Simulation summary

We ran DFT (PBEsol) on C in Fd-3m, cubic (+2% biaxial strain in the (001) plane) and found that its mean long-wavelength refractive index is 2.436 and its optical anisotropy Δn (ne − no) is -0.058. In experiments on unstrained C (diamond, Fd-3m), the refractive index is 2.417 (average index). In experiments on unstrained C (graphite, P63/mmc), the size of the birefringence is 0.5 (single crystal).
We ran DFT (PBEsol) on ordered AlP0.25As0.75 in I-42m, tetragonal and found that its mean long-wavelength refractive index is 3.037.
We ran DFT (PBEsol) on Be1 Cd1 Mg1 S3 in P3m1, trigonal and found that its mean long-wavelength refractive index is 2.276 and its optical anisotropy Δn (ne − no) is 0.013.
When Cd1 O3 Zr1 in R-3, rhombohedral is calculated with DFT (PBEsol), the mean long-wavelength refractive index is 2.212 and the optical anisotropy Δn (ne − no) is -0.114.
We ran DFT (PBEsol) on ordered Mg0.5Zn0.5Se in P63mc, hexagonal and found that its mean long-wavelength refractive index is 2.447.
We ran DFT (PBEsol) on N2 Sc1 Y1 in P-4m2, tetragonal and found that its mean long-wavelength refractive index is 2.617.